DFT (r2SCAN) predicts that the v_Zr⁰ defect in omega-Zr (space group No. 191) (site 2d at 1/3 2/3 0.5, Zr-rich) has a formation energy of 1.87 eV. Measurements on Zr (β (bcc), Im-3m) find a vacancy formation energy of 1.75 eV.